Calculated properties

| compound | symmetry | system | theory | remark | net spin moment [Bohr magnetons per atom] |
|---|---|---|---|---|---|
| lacunar spinel AlV4S8 | F-43m, cubic | - | r²SCAN | - | 0.38 |
| MnFeZn4 | Immm | - | optPBE-vdW | - | 0.85 |
| orthorhombic BaTaO2N | Pmc21, orthorhombic | - | r2SCANh | - | 0.00 |
| CdI2-type SnSe2 | - | - | r2SCAN+rVV10 | - | 0.00 |
| trigonal LiNpSnCl6 | P-31c, trigonal | - | r2SCAN+rVV10 | - | 0.44 |
| triclinic Y3MnO6 | P-1, triclinic | - | r2SCAN+U | the magnetic order is undecided | 0.40 |
| orthorhombic YMn6Co6 | Immm, orthorhombic | - | r²SCAN | - | 1.11 |
| rhombohedral Cs2Au3SnBi | R3m, rhombohedral | - | r²SCAN | - | 0.00 |
| FeNi9Cu2 | P4/mmm | - | r²SCAN | - | 0.74 |
| monoclinic Cs2CaMn2Te4 | C2/m, monoclinic | (010) biaxial strain, ε∥ = +2.4%, ε⊥ = 0 | r²SCAN | - | 0.00 |
| cubic BaCuGa | P213, cubic | - | r²SCAN | - | 0.00 |
| orthorhombic Gd2YPt2CuIn3 | Amm2, orthorhombic | - | r²SCAN | - | 0.00 |
| Fe5Ir3 | Cmmm | - | r²SCAN | - | 2.31 |
| orthorhombic ScRu3Al2 | Cmmm, orthorhombic | - | r²SCAN | the magnetic order is undecided | 0.08 |
| tetragonal BaPd2Si2 | P4/mmm, tetragonal | - | r²SCAN | - | 0.00 |
| cubic MnZnGa4O8 | F-43m, cubic | - | r²SCAN | - | 0.36 |
| LiCuPtO4 | Imma | - | r²SCAN | - | 0.00 |
| orthorhombic Y2CuGe4 | Amm2, orthorhombic | - | r2SCAN+rVV10 | - | 0.00 |
| AgCu2SnF8 | C2/m | - | r²SCAN | - | 0.08 |
| triclinic CuZn2WO6 | P1, triclinic | - | r²SCAN | - | 0.00 |
| orthorhombic La4Ir | Pbcm, orthorhombic | - | PBEsol | - | 0.00 |
| tetragonal Cs3MnBr5 | I4/mcm, tetragonal | - | r2SCAN+U+rVV10 | the magnetic order is undecided | 0.56 |
| tetragonal K2CaNpF8 | I-4m2, tetragonal | - | r²SCAN | - | 0.25 |
| monoclinic Rb3TlNp2Te6 | C2/m, monoclinic | - | r2SCAN+rVV10 | - | 0.51 |